Calculated properties

compound; space group; theory; n(Re 5d) per atom summed over filled states; mean energy of the filled rhenium 5d states measured from the valence band edge [eV]; n(O 2p) per atom summed over filled states; mean energy of the filled oxygen 2p states measured from the valence band edge [eV]
Sr₇Re₄O₁₉; C2/m; r2SCAN; 4.1; -6.40; 5.0; -4.68